Computed values

* hexagonal HfNi2Zn [P63/mmc]: r2SCAN EFG V_zz (Hf) -13.0 ×10²¹ V/m², asymmetry parameter of the electric field gradient at Hf 0.00, absolute value of the nuclear quadrupole coupling constant of hafnium 1059 MHz, highest-frequency Hf NQR line 227 MHz, EFG V_zz (Ni) -4.37 ×10²¹ V/m², asymmetry parameter of the electric field gradient at Ni 0.00
* tetragonal Ni4Pt [I4/m]: r2SCAN EFG V_zz (Ni) 0.70 ×10²¹ V/m², asymmetry parameter of the electric field gradient at Ni 0.01, absolute value of the nuclear quadrupole coupling constant of nickel 2.72 MHz, highest-frequency Ni NQR line 1.36 MHz
* orthorhombic Hf3Fe4Ge2Si2 [Immm]: r2SCAN EFG V_zz (Fe) -4.54 ×10²¹ V/m², asymmetry parameter of the electric field gradient at Fe 0.31, EFG V_zz (Ge) 7.94 ×10²¹ V/m², asymmetry parameter of the electric field gradient at Ge 0.50, absolute value of the nuclear quadrupole coupling constant of germanium 37.6 MHz, highest-frequency Ge NQR line 6.14 MHz
* La3Co4Zn2 [C2/m]: r2SCAN EFG V_zz (Zn) 7.34 ×10²¹ V/m², asymmetry parameter of the electric field gradient at Zn 0.52, absolute value of the nuclear quadrupole coupling constant of zinc 21.7 MHz, highest-frequency Zn NQR line 6.20 MHz
* PbTcO4I [C2/m]: r²SCAN+rVV10 EFG V_zz (Pb) 20.4 ×10²¹ V/m², asymmetry parameter of the electric field gradient at Pb 0.82, EFG V_zz (Tc) 1.57 ×10²¹ V/m², asymmetry parameter of the electric field gradient at Tc 0.58, absolute value of the nuclear quadrupole coupling constant of technetium 4.91 MHz, highest-frequency Tc NQR line 0.795 MHz
* tetragonal TaCuAu4 [P4/mmm]: r2SCAN EFG V_zz (Ta) 11.9 ×10²¹ V/m², asymmetry parameter of the electric field gradient at Ta 0.00, absolute value of the nuclear quadrupole coupling constant of tantalum 911 MHz, highest-frequency Ta NQR line 195 MHz, EFG V_zz (Cu) -0.81 ×10²¹ V/m², asymmetry parameter of the electric field gradient at Cu 0.00
* monoclinic CdTeO4 [P2/c]: r2SCAN EFG V_zz (Cd) -9.49 ×10²¹ V/m², asymmetry parameter of the electric field gradient at Cd 0.49, EFG V_zz (Te) 11.0 ×10²¹ V/m², asymmetry parameter of the electric field gradient at Te 0.93
* MgTi3V5O16 [P1]: r²SCAN+U EFG V_zz (Mg) 0.76 ×10²¹ V/m², asymmetry parameter of the electric field gradient at Mg 0.31, absolute value of the nuclear quadrupole coupling constant of magnesium 3.66 MHz, highest-frequency Mg NQR line 1.08 MHz
* V2MnCoIr2Ga2 [P-4m2]: r2SCAN EFG V_zz (Ga) -1.31 ×10²¹ V/m², asymmetry parameter of the electric field gradient at Ga 0.54, absolute value of the nuclear quadrupole coupling constant of gallium 5.40 MHz, highest-frequency Ga NQR line 2.83 MHz
* B19 TiAu martensite: r2SCAN EFG V_zz (Ti) -1.19 ×10²¹ V/m², asymmetry parameter of the electric field gradient at Ti 0.93, absolute value of the nuclear quadrupole coupling constant of titanium 7.09 MHz, highest-frequency Ti NQR line 1.38 MHz
* hexagonal MgRh6Sb4 [P-6m2]: r2SCAN EFG V_zz (Mg) -0.03 ×10²¹ V/m²
* Y6GeAs2Se3 [C2/m]: r2SCAN EFG V_zz (Ge) 0.69 ×10²¹ V/m², asymmetry parameter of the electric field gradient at Ge 0.56, absolute value of the nuclear quadrupole coupling constant of germanium 3.29 MHz, highest-frequency Ge NQR line 0.535 MHz, EFG V_zz (As) 1.29 ×10²¹ V/m², asymmetry parameter of the electric field gradient at As 0.23